Computed values

Crystal; Symmetry; Theory; Magnetisation [T]; Spin polarisation at Fermi level [%]
Tl3Ce3VSe8; R-3m; r²SCAN+rVV10; 0.10; 100
Ni2AlO4; Fd-3m; r²SCAN; 0.53; 100